{"compound": "rhombohedral NaRhBr₆", "space_group": "#148", "method": "PBEsol+DMFT", "electronic heat capacity coefficient γ [mJ/(mol K²)]": 17.528}
{"compound": "monoclinic NaV(SO₄)F₂", "space_group": "#14", "method": "harmonic phonons (r2SCAN+U, with PBEsol+U's Born charges)", "ratio of the lowest phonon gap's upper edge to its lower (1 if there is no gap) by r2SCAN+U": 1.03, "zero-point energy by r2SCAN+U [meV per atom]": 78.2, "vibrational entropy at 298 K by r2SCAN+U [J/(mol K)]": 186.3, "harmonic heat capacity at 298 K by r2SCAN+U [J/(mol K)]": 160.2}
{"compound": "hexagonal HfTaN₂", "space_group": "#194", "method": "a learned potential, harmonic, at constant volume, without any electrons' part, on a structure that the potential relaxed and DFT didn't", "harmonic heat capacity at 298 K by a learned potential [J/(mol K)]": 77.2}
{"compound": "pure AuZn₃", "method": "r2SCAN", "volume change on forming from the elements [%]": -0.62, "heat of formation [kJ/mol]": -69.28, "energy above competing phases [kJ/mol]": -23.16, "Young's modulus [GPa]": 88.100, "bulk modulus [GPa]": 116.7, "shear modulus [GPa]": 32.1}
{"compound": "NiSnSe4", "space_group": "C2/m", "method": "r2SCAN+rVV10", "energy above hull [meV/atom]": 62, "cohesive energy [eV/atom]": 3.53, "states at Fermi level [per eV per atom]": 0.10, "unenhanced Sommerfeld coefficient [mJ/(mol K²)]": 1.44, "density [g/cm³]": 6.20, "formation energy with spin-orbit coupling [eV/atom]": -0.331}
{"compound": "CaPtZn2", "space_group": "Pnma", "method": "r2SCAN", "energy above hull [meV/atom]": 2, "cohesive energy [eV/atom]": 3.36, "states at Fermi level [per eV per atom]": 0.44, "unenhanced Sommerfeld coefficient [mJ/(mol K²)]": 4.16, "density [g/cm³]": 7.99, "formation energy with spin-orbit coupling [eV/atom]": -0.667}
{"compound": "CaCoSb₂", "system": "(101)-oriented film, about 8 Å thick (on the ordered crystal's own axes), with P for the outermost Sb", "method": "PBEsol+DMFT", "electronic heat capacity coefficient γ [mJ/(mol K²)]": 10.144}
{"compound": "tetragonal Ti₃Pt₁₂Cu", "space_group": "#123", "system": "on the lattice of Mn3Pt12Cu", "method": "PBEsol+DMFT", "electronic heat capacity coefficient γ [mJ/(mol K²)]": 25.94}
{"compound": "orthorhombic V₆FeRu₅", "space_group": "#71", "method": "r2SCAN", "energy above hull [meV/atom]": 41, "cohesive energy [eV/atom]": 5.62, "states at Fermi level [per eV per atom]": 0.98, "unenhanced Sommerfeld coefficient [mJ/(mol K²)]": 27.7, "density [g/cm³]": 9.04}
{"compound": "Ni3Si", "space_group": "Pm-3m", "method": "PBEsol+DMFT", "electronic heat capacity coefficient γ [mJ/(mol K²)]": 7.112}
{"compound": "Pt2FeAl", "space_group": "I4/mmm", "method": "r2SCAN", "energy above hull [meV/atom]": 38, "cohesive energy [eV/atom]": 5.59, "states at Fermi level [per eV per atom]": 0.31, "unenhanced Sommerfeld coefficient [mJ/(mol K²)]": 2.96, "density [g/cm³]": 13.93, "formation energy with spin-orbit coupling [eV/atom]": -0.664}
{"compound": "monoclinic Cu₅Au₂Zn₄", "space_group": "#12", "method": "r2SCAN", "energy above hull [meV/atom]": 27, "cohesive energy [eV/atom]": 3.04, "states at Fermi level [per eV per atom]": 0.27, "unenhanced Sommerfeld coefficient [mJ/(mol K²)]": 7.0, "density [g/cm³]": 10.98, "formation energy with spin-orbit coupling [eV/atom]": -0.116}